First-principles data

When hexagonal BaCdOSe [P63mc] (+1.5% biaxial strain in the (0001) plane, other dimensions held) is calculated with DFT-PBEsol, the lowest zone-center optical phonon frequency (negative if imaginary) is 36.89 cm⁻¹, the relative permittivity εr (electronic contribution, averaged over directions) is 5.726, the mean long-wavelength refractive index is 2.393 and the ne − no is -0.305.